First-principles data

G0W0+BSE gives RbBrCl2 (R-3m) (+2% biaxial strain in the (0001) plane) a lowest direct exciton binding energy of 2.761 eV and a photon energy of the first optically allowed exciton resonance of 4.458 eV.